{"compound": "monoclinic MnCo2Se6 (manganese cobalt selenide)", "space_group": "C2/m, No. 12", "method": "DFT-LDA", "unit-cell volume (Z = 2) [Å³]": 313.7}
{"compound": "orthorhombic Ga2SnGeS6", "space_group": "Fdd2, No. 43", "method": "revPBE", "unit-cell volume [Å³]": 4299, "number of atoms in the cell": 160}
{"compound": "cubic Bi3Ni3O11 (bismuth nickel oxide)", "space_group": "Pn-3, No. 201", "method": "r2SCAN meta-GGA", "unit cell volume (Z = 4) [Å³]": 726.9}
{"compound": "orthorhombic Rb2TaNbO6 (rubidium tantalum niobium oxide)", "space_group": "Pmm2, No. 25", "method": "SevenNet-l3i5 (machine-learned potential)", "unit cell volume [Å³]": 173.4, "number of atoms in the cell": 10}
{"compound": "trigonal Ti2N2O", "space_group": "P-3m1, No. 164", "method": "r2SCAN meta-GGA", "unit cell volume (Z = 1) [Å³]": 49.61}
{"compound": "monoclinic In5NAs3Sb", "space_group": "Cm, No. 8", "method": "PET-OMAD-S (machine-learned potential)", "conventional cell volume [Å³]": 532.6, "number of atoms in the cell": 20}
{"compound": "tetragonal Ba2HfSe4 (barium hafnium selenide)", "space_group": "P42/ncm, No. 138", "method": "r2SCAN meta-GGA", "volume of the conventional unit cell (28 atoms) [Å³]": 876.7}
{"compound": "trigonal InGaAlSb3 (indium gallium aluminum antimonide)", "space_group": "P3m1, No. 156", "method": "DFT (PBE)", "unit cell volume (Z = 1) [Å³]": 193.4}